Simulation summary

At the r2SCAN meta-GGA level, SrB2Se6 (space group Cmc21) shows a root mean square displacement (RMSD) of boron atoms along a single axis at 0 K of 6.1 pm, a root mean square displacement (RMSD) of boron atoms along a single axis at room temperature of 12.7 pm, a root mean square displacement (RMSD) of selenium atoms along a single axis at 0 K of 4.7 pm, a root mean square displacement (RMSD) of selenium atoms along a single axis at room temperature of 13.5 pm, a root mean square displacement (RMSD) of strontium atoms along a single axis at 0 K of 5.3 pm and a root mean square displacement (RMSD) of strontium atoms along a single axis at room temperature of 16.0 pm.